Computed values

1. MgCN2 (R-3m): r2SCAN bulk modulus divided by modulus of rigidity 3.46, speed of sound (longitudinal) 7.73 km s⁻¹, transverse elastic wave velocity v_t 3.53 km s⁻¹, mean sound velocity v_m 3.98 km s⁻¹, Debye temperature θ_D 535 K, κ_ph,min 1.7 W/m-K
2. FeIn2PuO8 (Cmmm): r2SCAN+U (remark: without LO-TO splitting) highest optical phonon frequency at Γ 723 cm-1
3. fcc platinum(100)/post-perovskite CaPtO3(011): r2SCAN+rVV10 minimum distance across the interface d_min 2.04 Å, interface dipole 0.308 eV
4. cubic Hf3N4, 300 K: r2SCAN third-order anharmonic force in classically sampled thermal configurations as a percent of the harmonic force 10, four-phonon percentage of the total scattering rate of heat-carrying phonons 5, 100 × κ_C/(κ_P + κ_C) 8